First-principles data

SbSnV₆ (Pm3̄) / r2SCAN / ħΩ_p 3.0 eV / rms Fermi velocity 0.24 ×10⁶ m/s / Allen–Dynes logarithmically averaged phonon energy 18 meV / α²F(ω)/ω-weighted RMS phonon energy 23 meV / λ⟨(ħω)²⟩ 550 meV² / median phonon energy weighted by α²F(ω)/ω 26 meV
rutile CrO₂ / PBEsol / plasma frequency of the majority-spin carriers 2.1 eV / density of states at the Fermi energy in the majority spin channel 0.29 per eV per atom / λ (majority spin) 0.58 / majority-spin transport electron-phonon coupling constant 0.53
RhSi₃Y₂ (P6₃/mmc) / r2SCAN / a-axis plasma energy 2.8 eV / ω_p (E ∥ c) 2.9 eV
Ca₄PtZn₃ (Pmm2) / PBEsol + SOC / ħΩ_p 3.8 eV / rms Fermi velocity 0.42 ×10⁶ m/s / electronic density of states N(E_F) for both spin directions 0.74 per eV per atom / electron–phonon coupling constant λ 0.38 / electron-phonon coupling parameter for transport 0.39 / phonon energy at which the cumulative transport electron-phonon coupling reaches half its total 11 meV